Calculated properties

TlPbAsF6 in #143 was studied in r²SCAN+rVV10 shifted to the HSE06 gap, where its direct optical absorption onset E_onset at 1 μm⁻¹ equals 4.79 eV, its theoretical absorption edge offset above E_g equals 0.00 eV, its direct optical absorption onset E_onset at 10 μm⁻¹ equals 4.85 eV, its α_direct at λ = 589 nm equals 0.00 per μm and its ideal solar cell efficiency for a 0.5 μm thick absorber with direct absorption only equals 0.0 %.
Within r2SCAN, Ta3PdN in Cmcm is found to have an average net Bader charge per Ta atom of 1.12 e, an average net Bader charge per Pd atom of -1.46 e and an average net Bader charge per N atom of -1.91 e.
Within r2SCAN, the (40-1) surface plane of AlTaO4 in #12 (terminated by 2 O, with Ta beneath, from the bulk band edges) is found to have a surface electron affinity (EA) of 3.08 eV.
Cd2ZnS3 in Cc was studied in PBEsol, where its mean bond length between the Zn site and its 4 nearest neighbours equals 2.332 Å.
Within r2SCAN, MnAs4 in #12 is found to have an elastic tensor component C11 of 89.9 GPa, an elastic tensor component C12 of 28.8 GPa, an elastic tensor component C13 of 13.3 GPa, an elastic tensor component C22 of 80.8 GPa, an elastic tensor component C23 of 30.4 GPa and an elastic tensor component C33 of 81.1 GPa.
Cs2Ag in P21/m (spin-orbit: if heavy) was studied in r²SCAN with the coupling to phonons, where its γ (r2SCAN, with SOC correction if any) equals 4.62 mJ/(mol K²).
Within r²SCAN+rVV10 shifted to the HSE06 gap, C12H30N2O7 in #146 is found to have a refractive index perpendicular to the c axis at 589 nm of 1.59 and a c-axis refractive index at 589 nm of 1.61.
Within r2SCAN, ScAgSn in #216 is found to have a lightness (L*) of 76, a colour parameter a* of 0.00, a yellowness (b*) of 0.00 and a CIELAB chroma of 0.00.